{"formula": "tetragonal USbTe", "sg": "#129", "case": "antimony-121 Mössbauer spectra", "xc": "r2SCAN+rVV10", "Sb IS vs. InSb [mm/s]": -0.78, "Sb quadrupole interaction eQV_zz [mm/s]": 17.43, "EFG tensor eigenvalue Vzz for Sb [×10²¹ V/m²]": -39.8, "Sb-site field-gradient asymmetry parameter": 0.00}
{"formula": "orthorhombic RhTbSb", "sg": "#62", "case": "antimony-121 Mössbauer spectra", "xc": "r2SCAN", "Sb IS vs. InSb [mm/s]": 2.30, "Sb quadrupole interaction eQV_zz [mm/s]": -3.50, "EFG tensor eigenvalue Vzz for Sb [×10²¹ V/m²]": 7.98, "Sb-site field-gradient asymmetry parameter": 0.12}
{"formula": "monoclinic AgTl₂SbCl₆", "sg": "#14", "case": "antimony-121 Mössbauer spectra", "xc": "r2SCAN+rVV10", "Sb IS vs. InSb [mm/s]": -10.48, "Sb quadrupole interaction eQV_zz [mm/s]": -0.18, "EFG tensor eigenvalue Vzz for Sb [×10²¹ V/m²]": 0.41, "Sb-site field-gradient asymmetry parameter": 0.37}
{"formula": "tetragonal SnPd₆Sb", "sg": "#123", "case": "antimony-121 Mössbauer spectra", "xc": "r2SCAN", "Sb IS vs. InSb [mm/s]": 0.61, "Sb quadrupole interaction eQV_zz [mm/s]": -1.24, "EFG tensor eigenvalue Vzz for Sb [×10²¹ V/m²]": 2.84, "Sb-site field-gradient asymmetry parameter": 0.00}
{"formula": "NiPd3Sb2", "sg": "Ibam", "case": "121Sb Mössbauer spectrum", "xc": "r2SCAN", "Sb IS vs. InSb [mm/s]": 0.91, "Sb quadrupole interaction eQV_zz [mm/s]": 3.66, "EFG tensor eigenvalue Vzz for Sb [×10²¹ V/m²]": -8.35, "Sb-site field-gradient asymmetry parameter": 0.08}
{"formula": "tetragonal RuSbO₄", "sg": "#109", "case": "antimony-121 Mössbauer spectra", "xc": "r2SCAN", "Sb IS vs. InSb [mm/s]": 5.92, "Sb quadrupole interaction eQV_zz [mm/s]": 2.72, "EFG tensor eigenvalue Vzz for Sb [×10²¹ V/m²]": -6.21, "Sb-site field-gradient asymmetry parameter": 0.02}
{"formula": "tetragonal Cs₂SbBr₅", "sg": "#107", "case": "antimony-121 Mössbauer spectra", "xc": "r2SCAN+rVV10", "Sb IS vs. InSb [mm/s]": -6.95, "Sb quadrupole interaction eQV_zz [mm/s]": 6.13, "EFG tensor eigenvalue Vzz for Sb [×10²¹ V/m²]": -14.0, "Sb-site field-gradient asymmetry parameter": 0.00}
{"formula": "Ba2ZnSbTe5", "sg": "Cmc21", "case": "121Sb Mössbauer spectrum", "xc": "r2SCAN+rVV10", "Sb IS vs. InSb [mm/s]": -4.80, "Sb quadrupole interaction eQV_zz [mm/s]": 1.91, "EFG tensor eigenvalue Vzz for Sb [×10²¹ V/m²]": -4.37, "Sb-site field-gradient asymmetry parameter": 0.09}